First-principles data

compound; space group; case; theory; remark; result
B₂CS; I4̄2d, tetragonal; antisite S on the B sublattice; r2SCAN with HSE06 band edges; -; "unpaired electrons (charge +2) 1; unpaired electrons (charge +1) 0.00; unpaired electrons (charge 0) 1; unpaired electrons (charge -1) 0.00"
MgGa₂SnAs₄; I4̄2m, tetragonal; vacancy on the Mg sublattice; r2SCAN+rVV10 with HSE06 band edges; -; "unpaired electrons (charge +2) 0.00; unpaired electrons (charge 0) 0.00; unpaired electrons (charge -1) 1; unpaired electrons (charge -2) 0.00"
Ba₃W₂O₉; R3̄c, rhombohedral; C replacing O, 36f lattice site located at -0.0, 0.16, 0.09; r2SCAN with HSE06 band edges; further charges may be stable; "unpaired electrons (charge +4) 0.00; unpaired electrons (charge +3) 1; unpaired electrons (charge +2) 0.00; unpaired electrons (charge -1) 1; unpaired electrons (charge -2) 0.00"
pyrope garnet Mg₃Al₂Si₃O₁₂; -; Mn replacing Mg; r2SCAN with HSE06 band edges; Its formation energy is below zero at every Fermi level, so either the crystal takes up this defect in bulk, or a competing phase that would limit it isn't listed; "unpaired electrons (charge +2) 3; unpaired electrons (charge +1) 4; unpaired electrons (charge 0) 5"
CaCrO4; I41/amd; N on O's site; r2SCAN with HSE06 band edges; -; "unpaired electrons (charge +3) 0.00; unpaired electrons (charge +2) 1; unpaired electrons (charge +1) 0.00; unpaired electrons (charge 0) 1; unpaired electrons (charge -1) 0.00"
Ag₂VO₂(AsO₄); P1̄, triclinic; vacancy on the As sublattice; r2SCAN with HSE06 band edges; -; unpaired electrons (charge -5) 0.00
Sn₂TeS₃; C2/m, monoclinic; Al replacing Sn, lattice site 4i, frac. coords [0.25, 0, 0.5]; r2SCAN+rVV10 with HSE06 band edges; -; "unpaired electrons (charge 0) 1; unpaired electrons (charge -1) 0.00"
collinsite (Ca₂Mg(PO₄)₂·2H₂O); -; Li replacing Ca; r2SCAN with HSE06 band edges; further charges may be stable; "unpaired electrons (charge 0) 1; unpaired electrons (charge -1) 0.00"
In₆TeO₁₂; R3̄, rhombohedral; N replacing O, 18f lattice site located at 0.03, 0.18, 0.88; r2SCAN with HSE06 band edges; -; "unpaired electrons (charge +1) 2; unpaired electrons (charge 0) 1; unpaired electrons (charge -1) 0.00"
BaSi₇P₁₀; P1, triclinic; K replacing Ba; r2SCAN with HSE06 band edges; further charges may be stable; "unpaired electrons (charge 0) 1; unpaired electrons (charge -1) 0.00"
Al₂Ge₂O₇; C2/c, monoclinic; N replacing O, 8f lattice site located at 0.1, 0.08, 0.1; r2SCAN with HSE06 band edges; -; "unpaired electrons (charge +3) 0.00; unpaired electrons (charge +2) 1; unpaired electrons (charge +1) 0.00; unpaired electrons (charge 0) 1; unpaired electrons (charge -1) 0.00"
double perovskite barium magnesium tungstate; Fm3̄m, cubic; antisite Mg on the W sublattice; r2SCAN with HSE06 band edges; -; "unpaired electrons (charge 0) 4; unpaired electrons (charge -1) 3; unpaired electrons (charge -2) 2; unpaired electrons (charge -3) 1; unpaired electrons (charge -4) 0.00"
CuBSe2; Pna21; B vacancy; r2SCAN with HSE06 band edges; -; "unpaired electrons (charge 0) 1; unpaired electrons (charge -2) 1; unpaired electrons (charge -3) 0.00"
LaSb₃Te₆; P2₁/m, monoclinic; F replacing Te, at (0.6, 0.25, 0.92) on a 2e lattice site; r2SCAN+rVV10 with HSE06 band edges; -; "unpaired electrons (charge +1) 0.00; unpaired electrons (charge 0) 1; unpaired electrons (charge -1) 0.00"
zircon-type scandium(III) phosphate; I4₁/amd, tetragonal; N replacing O; r2SCAN with HSE06 band edges; -; "unpaired electrons (charge +1) 2; unpaired electrons (charge 0) 1; unpaired electrons (charge -1) 0.00"
alpha-zinc pyrovanadate; C2/c, monoclinic; vacancy on the vanadium sublattice; r2SCAN with HSE06 band edges; further charges may be stable; "unpaired electrons (charge +1) 0.00; unpaired electrons (charge 0) 1; unpaired electrons (charge -1) 2; unpaired electrons (charge -2) 1; unpaired electrons (charge -3) 0.00; unpaired electrons (charge -5) 0.00"
BiB3O6; Pca21; F on O's site, site 4a at 0.21 0.31 0.54; r2SCAN with HSE06 band edges; further charges may be stable; "unpaired electrons (charge +1) 0.00; unpaired electrons (charge 0) 1"
sulvanite copper niobium sulfide; P4̄3m, cubic; vacancy on the Nb sublattice; r2SCAN with HSE06 band edges; -; "unpaired electrons (charge +1) 0.00; unpaired electrons (charge 0) 1; unpaired electrons (charge -1) 2; unpaired electrons (charge -2) 3"
rutile magnesium difluoride; P4₂/mnm, tetragonal; Y replacing Mg; r2SCAN with HSE06 band edges; further charges may be stable; "unpaired electrons (charge +1) 0.00; unpaired electrons (charge 0) 1"
NdBi2O4I; P4/mmm; Te on I's site; r2SCAN with HSE06 band edges; -; "unpaired electrons (charge +1) 2; unpaired electrons (charge 0) 1; unpaired electrons (charge -1) 0.00"
strontium gallium tantalate (Sr₂GaTaO₆); I4/m, tetragonal; vacancy on the Ta sublattice; r2SCAN with HSE06 band edges; -; "unpaired electrons (charge +2) 1; unpaired electrons (charge +1) 0.00; unpaired electrons (charge 0) 1; unpaired electrons (charge -1) 0.00; unpaired electrons (charge -4) 1; unpaired electrons (charge -5) 0.00"
apatite-type Ba₅V₃O₁₂F; -; antisite F on the O sublattice, lattice site 12i, frac. coords [0.09, 0.35, 0.58]; r2SCAN with HSE06 band edges; further charges may be stable; "unpaired electrons (charge +1) 0.00; unpaired electrons (charge 0) 1"
Si2(CN2)N2; Aea2; Al on C's site; r2SCAN with HSE06 band edges; -; "unpaired electrons (charge +2) 1; unpaired electrons (charge +1) 2; unpaired electrons (charge 0) 1; unpaired electrons (charge -1) 0.00"
ScTiSbO₆; P3̄1c, trigonal; antisite Sb on the Ti sublattice; r2SCAN with HSE06 band edges; further charges may be stable; "unpaired electrons (charge +1) 0.00; unpaired electrons (charge 0) 1"